1. CoAuCuBi$_{3}$ (space group P$\bar{3}$m1): DFT-r2SCAN unit cell volume 261.8 Å³, number of atoms in the cell 12
2. BaYCrO$_{4}$ (space group Pnma): r²SCAN+U unit cell volume (56 atoms) 756.6 Å³
3. La2CuNi2 (space group Immm): DFT-HSE06 unit cell volume 198.5 Å³, number of formula units Z 2
4. VCoRh (space group Cm): DFT-r2SCAN unit cell volume 150.7 Å³, number of formula units Z 4, volume per atom 12.56 Å³
5. Ni2FeSe3 (space group Pmmn): r²SCAN+rVV10 unit cell volume (12 atoms) 224.9 Å³
6. K$_{2}$MgGeTe$_{4}$ (space group I$\bar{4}$2m): DFT-r2SCAN unit cell volume (Z = 2) 538.6 Å³
7. Sn$_{3}$Hf$_{3}$S$_{6}$TeSe$_{5}$ (space group P31m): PBE+D3(BJ) unit cell volume 435.2 Å³, number of atoms in the cell 18
8. LaCuS2 (space group R-3m): DFT-PBEsol unit cell volume (hexagonal axes) 344.3 Å³, number of formula units Z 3
9. TeSe$_{3}$O (space group P1): DFT-HSE06 unit cell volume (10 atoms) 294.2 Å³
10. CdPb$_{2}$HgSTe$_{3}$ (space group Pm): PET-OMAD-S (machine-learned potential) unit cell volume 284.3 Å³, number of formula units Z 1, volume per atom 35.54 Å³
11. BaCuScTe$_{3}$ (space group Cmcm): DFT-r2SCAN unit cell volume (24 atoms) 710.6 Å³
12. HfSnS$_{4}$ (space group Cmmm): DFT-PBE unit cell volume 281.4 Å³, number of formula units Z 2
13. Mg$_{5}$Sb$_{3}$ (space group Cm): r²SCAN+rVV10 unit cell volume 880.0 Å³, number of atoms in the cell 32, volume per atom 27.50 Å³
14. TiMo$_{2}$Si$_{3}$Ge$_{3}$ (space group C2): DFT-PBEsol unit cell volume 255.6 Å³, number of formula units Z 2, volume per atom 14.20 Å³
15. Li2SnF6 (space group P-31m): DFT-HSE06 unit cell volume (9 atoms) 97.83 Å³
16. D019 Fe3Ge (space group P63/mmc): DFT-PBE unit cell volume 96.32 Å³, number of atoms in the cell 8, volume per atom 12.04 Å³